At the DFT (r2SCAN) level, LuTiO3Cl (C2/m) (at 600 K) shows a v_median of heat carriers along the axis of smallest κ of 1.7 km s⁻¹ and a median heat-carrier lifetime in the least thermally conductive direction of 6.3 ps. According to DFT (r2SCAN), SrP₂O₆ (P2₁/c) (at T = 300 K) has a κ-weighted median phonon group velocity for transport along the most conductive direction of 1.7 km s⁻¹ and a τ_median of heat carriers along the axis of largest κ of 1.7 ps. At the r²SCAN+U level, AgCoRhF₆ (P312) (at T = 300 K) shows a κ-weighted median phonon group velocity for transport along the most conductive direction of 1.4 km s⁻¹ and a τ_median of heat carriers along the axis of largest κ of 4.4 ps. According to DFT (r2SCAN), Ba₃Sc₂H₂O₅ (I4/mmm) (at T = 300 K) has a v_median of heat carriers along the axis of smallest κ of 2.2 km s⁻¹ and a median heat-carrier lifetime in the least thermally conductive direction of 96 ps. According to r²SCAN+rVV10, Ba₂BiInSe₅ (Cmc2₁) (at T = 300 K) has a κ-weighted median phonon group velocity for transport along the most conductive direction of 1.3 km s⁻¹ and a τ_median of heat carriers along the axis of largest κ of 9.7 ps. At the r²SCAN+rVV10 level, Ba2OTe (P4/nmm) (at 300 K) shows a v_median of heat carriers along the axis of smallest κ of 1.3 km s⁻¹ and a median heat-carrier lifetime in the least thermally conductive direction of 11 ps. According to DFT (r2SCAN), CsPt(SO₄)₂ (P1̄) (at T = 300 K) has a median speed of heat-carrying phonons of 1.6 km s⁻¹ and a median heat-carrier lifetime of 3.5 ps. According to r²SCAN+rVV10, BiGeTe₃ (C2/m) (at T = 300 K) has a κ-weighted median phonon group velocity for transport along the most conductive direction of 1.2 km s⁻¹ and a τ_median of heat carriers along the axis of largest κ of 5.1 ps. According to r²SCAN+U, AgNiPd₂O₆ (C2/m) (at T = 600 K) has a κ-weighted median phonon group velocity for transport along the most conductive direction of 2.8 km s⁻¹ and a τ_median of heat carriers along the axis of largest κ of 1.3 ps. At the r²SCAN+rVV10 level, α-V₂O₅ (Pmmn) (at T = 600 K) shows a v_median of heat carriers along the axis of smallest κ of 2.1 km s⁻¹ and a median heat-carrier lifetime in the least thermally conductive direction of 1.1 ps. At the r²SCAN+rVV10 level, CmHBr₂ (P6₃/mmc) (at T = 300 K) shows a κ-weighted median phonon group velocity for transport along the most conductive direction of 1.8 km s⁻¹ and a τ_median of heat carriers along the axis of largest κ of 18 ps. At the DFT (r2SCAN) level, SrMn₂P₂ (I4/mmm) (at T = 300 K) shows a κ-weighted median phonon group velocity for transport along the most conductive direction of 1.9 km s⁻¹ and a τ_median of heat carriers along the axis of largest κ of 6.0 ps. According to r²SCAN+rVV10, NbCl₄ (C2/m) (at T = 300 K) has a κ-weighted median phonon group velocity for transport along the most conductive direction of 2.4 km s⁻¹ and a τ_median of heat carriers along the axis of largest κ of 4.1 ps. According to r²SCAN+rVV10, Cs₂PdAs₂ (Cmcm) (at T = 300 K) has a v_median of heat carriers along the axis of smallest κ of 1.0 km s⁻¹ and a median heat-carrier lifetime in the least thermally conductive direction of 9.2 ps. According to DFT (r2SCAN), YAuO₃ (P2₁/m) (at T = 600 K) has a κ-weighted median phonon group velocity for transport along the most conductive direction of 2.2 km s⁻¹ and a τ_median of heat carriers along the axis of largest κ of 5.3 ps. According to r²SCAN+rVV10, Ga₂ZrI₆ (R3̄) (at T = 300 K) has a κ-weighted median phonon group velocity for transport along the most conductive direction of 0.86 km s⁻¹ and a τ_median of heat carriers along the axis of largest κ of 5.6 ps.